Simulation summary

ZrFe2B2 in I4/mmm / r²SCAN / Bader volume averaged over Zr sites 11.7 Å3 / Bader volume averaged over Fe sites 10.7 Å3 / Bader volume averaged over B sites 10.1 Å3